Calculated properties

mBEEF run on InAgSiTe4 in I-4, no. 82 finished: cell volume V = 464.5 Å³, number of formula units Z = 2
SevenNet-0 (machine-learned potential) run on Ti2N2O in Cmc21, no. 36 finished: cell volume V (Z = 4) = 329.8 Å³
r2SCAN run on PtNi3Nb8 in C2/m, no. 12 finished: cell volume V (Z = 2) = 379.3 Å³
EAM (force field) run on Fe7Co in R-3m finished: cell volume V (hexagonal axes) = 279.6 Å³, number of atoms in the cell = 24
PET-OMat-S (machine-learned potential) run on Sn5SeTe4 in C2/m, no. 12 finished: cell volume V = 636.0 Å³, number of formula units Z = 2
r2SCAN run on SnZn5Ba2 in Cmcm, no. 63 finished: cell volume V (Z = 4) = 797.8 Å³
r2SCAN run on FeCd4OSe4 in I-4, no. 82 finished: cell volume V = 493.8 Å³, number of formula units Z = 2
PET-OMat-S (machine-learned potential) run on HgCsBr3 in Pm-3m, no. 221 finished: cell volume V = 183.9 Å³, number of formula units Z = 1